DFT results

When As₄Sr₃ [Fdd2] is calculated with the RPA on formation and cohesion (on r²SCAN's orbitals), the RPA formation energy is -1.10 eV per atom.
We ran the RPA on formation and cohesion (on r²SCAN's orbitals) on Cu₄LaSi₃ [P4/mmm] and found that its RPA formation energy is -0.309 eV per atom.
Experimentally, ZnSnP2 (I-42d) has a formation enthalpy of -86.6 kJ/mol. We ran the RPA on formation and cohesion (on r²SCAN's orbitals) on chalcopyrite zinc tin phosphide (remark: from white Sn) and found that its RPA formation energy is -0.30 eV per atom.
When HfTaC2 [R-3m] is calculated with the RPA on formation and cohesion (on r²SCAN's orbitals), the RPA formation energy is -0.94 eV per atom and the RPA cohesive energy is 8.10 eV per atom.
When Al₂As₄Ca₃ [C2/c] is calculated with the RPA on formation and cohesion (on r²SCAN's orbitals), the RPA formation energy is -1.09 eV per atom.
We ran the RPA on formation and cohesion (on r²SCAN's orbitals) on LiRb₂S₄V [Fddd] and found that its RPA formation energy is -1.32 eV per atom.